When the Sc-Cd compound ScCd2 (space group P6/mmm) (using the YCd2 cell parameters) is calculated with LDA+SOC, the density of states within about 0.2 eV of the Fermi level is 0.902 states/eV per atom and the mean Fermi velocity is 4.240 10⁵ m/s.